With r2SCAN, we obtain for orthorhombic Ba2Tl2O5 in Pnma, No. 62 a bulk modulus of 79 GPa. Calculations on tetragonal BiSnZn2Ba in P4/nmm, No. 129 with r²SCAN+rVV10 yield a bulk modulus of 51 GPa. With r2SCAN, we obtain for monoclinic Au2Ca3Ge4 in C2/m, No. 12 a bulk modulus of 62 GPa. Calculations on triclinic C10H12O3N2 in P1, No. 1 with r²SCAN+rVV10 yield a bulk modulus of 12 GPa. With r2SCAN, we obtain for ScZr2NiAu2Al3 in Amm2 a bulk modulus of 136 GPa. Calculations on orthorhombic V3BO in Cmcm, No. 63 with r2SCAN yield a bulk modulus of 213 GPa. Calculations on cubic Ca3AsCl3 in Pm-3m, No. 221 with r²SCAN+rVV10 yield a bulk modulus of 43 GPa. With r2SCAN, we obtain for Zr4Ni5Sn4 in P-43m a bulk modulus of 138 GPa. With r2SCAN, we obtain for Sr4Ag2Mn3O8Se2 in I4/mmm a bulk modulus of 104 GPa. Experiment gives Mo (Im-3m) a bulk modulus of 261.2 GPa (bcc, polycrystal, 293 K). Calculations on body-centered cubic Mo with rev-vdW-DF2 yield a bulk modulus of 270 GPa. Experimentally, NH4Cl (solid, Pm-3m) has a bulk modulus of 18.5 GPa (single crystal, 290 K, single-crystal elastic constants). Calculations on NH4Cl phase III with optB86b-vdW yield a bulk modulus of 27 GPa. With PET-OMat-S (machine-learned potential), we obtain for tetragonal MoCu3As2 in P-4m2, No. 115 a bulk modulus of 125 GPa.